DFT results

compound  symmetry  theory  result
antiperovskite Sc3InN  Pm-3m  PET-OMat-S (machine-learned potential)  lowest optical phonon at the zone centre (negative if imaginary) 146.6 cm⁻¹
calcite-type FeBO3  R-3c  DFT (r2SCAN)  formation energy -2.12 eV/atom
Ge1 Hf1 N2  #187  DFT (PBEsol)  formation energy -0.47 eV/atom
ordered RuSe₁.₅S₀.₅  #148  hybrid DFT (HSE06)  calculated band gap 1.23 eV